Calculated properties

DFT-r2SCAN gives Y2Al2Ge2C (space group I4/mmm) an elastic shear modulus of 68.6 GPa, an elastic modulus of 166 GPa, a Poisson's ratio of 0.21, a ρ of 5.10 g cm⁻³, a hydrostatic bulk modulus of 95.2 GPa and a Ranganathan–Ostoja-Starzewski anisotropy index of 0.48.
DFT-r2SCAN predicts that Na₃Sc₂PaSe₆ (space group C2/m, No. 12) has an unsigned on-site spin magnetic moment (Sc, w/ SOC) of 0.18 μ_B and an unsigned on-site spin magnetic moment (Pa, w/ SOC) of 1.00 μ_B.
DFT-r2SCAN gives CaNi2Al3 (space group P6/mmm) an imaginary part of the interband dielectric function at 0.5 eV of 82, an imaginary part of the interband dielectric function at 0.75 eV of 44, an imaginary part of the interband dielectric function at 1 eV of 19, an imaginary part of the interband dielectric function at 1.25 eV of 10, an imaginary part of the interband dielectric function at 1.5 eV of 8.4 and an imaginary part of the interband dielectric function at 2 eV of 13.
r2SCAN+rVV10 predicts that CdPoAt (space group C2/m) has a Cd 4d orbital occupancy per atom of 10, a centre of gravity of the occupied Cd 4d states with respect to the top of the valence band of -8.66 eV, a Po 6p orbital occupancy per atom of 4.4, a centre of gravity of the occupied Po 6p states with respect to the top of the valence band of -2.23 eV, an At 6p orbital occupancy per atom of 5.5 and a centre of gravity of the occupied At 6p states with respect to the top of the valence band of -2.26 eV.
r2SCAN with HSE06 band edges gives BaLa₂ZnO₅ (space group I4/mcm, No. 140) (remark: only lower bounds) a p-type limit of E_F − E_V of 0.85 eV.
r2SCAN+rVV10 predicts that K₂Y₂PuS₆ (space group C2/m, No. 12) has a volume of 27.8 Å^3/atom.
r2SCAN+rVV10 predicts that V₃MoSe₂Te₆ (space group P3m1, No. 156) has a max. atomic spin moment m_s of 1.369 μ_B.
DFT-r2SCAN predicts that Fe2CoAl (space group Pmmm) has an imaginary part of the interband dielectric function at 3 eV of 15 and an imaginary part of the interband dielectric function at 5 eV of 6.3.
DFT-r2SCAN predicts that Na2NbO2(AsO4) (space group C2/c) has a nearest-neighbour As–O distance of 1.66 Å, a nearest-neighbour Nb–O distance of 1.78 Å and a nearest-neighbour Na–O distance of 2.30 Å.
DFT-HSE06 gives Ca2MnRuO6 (space group P21/m) a computed energy band gap of 0.75 eV.
r2SCAN+U gives Sr3TiVO7 (space group I4mm) a density-of-states mass of conduction electrons of 4.3 m_0, an effective density of states for electrons at room temperature of 2.3e+20 cm^-3, an energy offset of the next same-spin conduction band of 0.00 eV, a hole mass of 2.6 m_0, a hole DOS effective mass of 3.8 m_0 and an effective valence band density of states (300 K) of 1.9e+20 cm^-3.
r2SCAN+U predicts that Ba₃Cu₂O₅ (space group Immm, No. 71) has a highest magnetic moment on any atom of 0.51 μ_B, a magnetic polarization J of 0.00 T and an E(lowest non-FM order) − E(FM) of -127 meV per magnetic atom.
DFT-r2SCAN predicts that ScZrAu₂ (space group P4/mmm, No. 123) has a partial DOS of Sc 3d states at E_F per eV and Sc atom of 1.11, a partial DOS of Zr 4d states at E_F per eV and Zr atom of 1.62 and a partial DOS of Au 5d states at E_F per eV and Au atom of 0.14.
DFT-r2SCAN gives Ba₄YbRu₃O₁₂ (space group Cm, No. 8) a Ba 5p orbital occupancy per atom of 5.9, a centre of gravity of the occupied Ba 5p states with respect to the top of the valence band of -12.33 eV, an Yb 5d orbital occupancy per atom of 1.3, a centre of gravity of the occupied Yb 5d states with respect to the top of the valence band of -3.94 eV, an Yb 4f orbital occupancy per atom of 13.1 and a centre of gravity of the occupied Yb 4f states with respect to the top of the valence band of -1.90 eV.
DFT-r2SCAN gives La3RuSn (space group Pm) a magnetic polarization J of 0.035 T and a spin polarization at the Fermi level of -1 %.
r2SCAN+U gives NiPd₃O₆ (space group Cmmm, No. 65) (remark: has imaginary modes; without LO-TO splitting) a highest optical phonon frequency at Γ of 743 cm^-1.
DFT-r2SCAN gives Sn₂O (space group P4₂/mnm, No. 136) a density of states N(E) averaged over approximately E_F ± 0.2 eV of 0.410 states/eV per atom.
r2SCAN with HSE06 band edges gives a F-site vacancy (V_F) in rhombohedral AlF₃ (in the growth limit that most favours this defect) an E_f(q = +1, E_F = E_VBM) of -5.23 eV, an E_f(q = 0, E_F = E_VBM) of 2.11 eV and an E_f(q = -1, E_F = E_VBM) of 10.12 eV.
Meep, on r2SCAN with the gap of HSE06 predicts that Sr₃Mg₂CdZn₃Sb₆ (space group P31m, No. 157) has a wire-grid polarizer extinction ratio at 365 nm of 63.0 dB and a WGP transmittance at 365 nm of 58 %.
r2SCAN with HSE06 band edges predicts that a F-on-O substitution (F_O) in K₂SrP₄O₁₂ (space group I4̄, No. 82) (on the 8g position, fractional coordinates 0.11, 0.69, 0.04) has an emission linewidth at room temperature for hole capture by the -1 charge state of 0.97 eV.
r2SCAN+rVV10 gives RbLuO₂(0001) covered by trigonal GeO₂(101̄0) a minimum distance across the interface d_min of 2.77 Å.
DFT-r2SCAN gives CdBeO₂ (space group P4₁2₁2, No. 92) a volume of 10.7 Å^3/atom.
EAM (force field) predicts that Fe₃Pd₂Pt₄Ni₃ (space group P2/m, No. 10) has a minimum optical phonon frequency ω_min at the Γ point (imaginary modes negative) of 51.23 cm^-1.
r2SCAN+rVV10 gives InP(111)A covered by CdBr₂(0001) [4H polytype], coincidence cell 2 a minimum distance across the interface d_min of 3.23 Å and an interfacial dipole of -0.224 eV.
DFT-r2SCAN predicts that olivine-type NaEuGeO₄ (calculated at 600 K) has a median mean free path Λ of thermal energy carriers of 14 nm, a thermal-conductivity-weighted median phonon group velocity of 2.5 km s⁻¹ and a median lifetime of heat-carrying phonons of 5.5 ps.
DFT (LDA) gives the (112̄0) facet of TiPd₂In (space group P6₃/mmc, No. 194) (8.7 Å thick film) a WF of 4.22 eV.
SevenNet-l3i5 (machine-learned potential) gives LaBiO₄ (space group I4₁/a, No. 88) a minimum optical phonon frequency ω_min at the Γ point (imaginary modes negative) of 56.75 cm^-1.
DFT-HSE06 gives NiZrS₂ (space group Pnma, No. 62) a computed direct band gap of 0.64 eV, a computed E_g^SOC of 0.53 eV and a computed direct band gap with SOC of 0.64 eV.
r2SCAN+U+rVV10 predicts that FeBr₂ (space group C2/m, No. 12) has a pressure derivative of the band gap of -55.3 meV/GPa, a computed band gap volume deformation potential of 1.17 eV, a computed volume deformation potential of the minimum direct band gap of 1.03 eV, a normalized volume derivative of the magnetic moment, (V/M)(dM/dV) of 0.02 and a hydrostatic bulk modulus of 21.1 GPa. In experiments on FeBr2 (P-3m1), the bulk modulus is 21.7 GPa.
r2SCAN with HSE06 band edges predicts that Ru vacancy in half-Heusler NbRuSb (space group F-43m) has a charge-state transition level (1+/2+) referenced to the VBM of 1.00 eV, a charge-state transition level (1+/2+) under the CBM of 0.01 eV, a charge-state transition level (0/1+) referenced to the VBM of 1.01 eV and a charge-state transition level (0/1+) under the CBM of 0.00 eV.
DFT-r2SCAN predicts that the (221) surface of YCu4Al (space group Cmmm) has a WF of 3.87 eV.
r2SCAN+rVV10 predicts that C9H13N3OSSn (space group P21) has a ρ of 1.78 g cm⁻³.